First-principles data

| Crystal | Space group | experiment | Method | Formation energy [eV/atom] |
|---|---|---|---|---|
| AgAlIBr$_3$ | P1, triclinic | - | HSE | -1.02 |
| Ca$_6$Au$_5$Ge | Cmmm, orthorhombic | - | r²SCAN | -0.79 |
| CsSbClF$_3$ | I-42m, tetragonal | - | r²SCAN | -2.46 |
| CaSnSeO6 | P312 | - | GGA-PBEsol | -1.66 |
| Mg$_3$Nb$_6$O$_{11}$ | P-3m1, trigonal | - | r²SCAN | -2.68 |
| Ga3AsN2 | Cmc21 | - | r²SCAN | -0.40 |
| CaTiPt$_2$Sn | I-4m2, tetragonal | - | optB86b-vdW | -0.80 |
| RbMnCl$_3$ (rubidium trichloromanganate) | Pm-3m, cubic | RbMnCl3 (hexagonal, hexagonal BaTiO3 type, P63/mmc): formation enthalpy -224.7 kcal/mol (298 K, solution calorimetry) | r²SCAN+U | -1.92 |